DFT results

1. Sr3CaAl4O10 (P1): hybrid DFT (HSE06) average distance from Sr to its 7 nearest neighbors 2.559 angstrom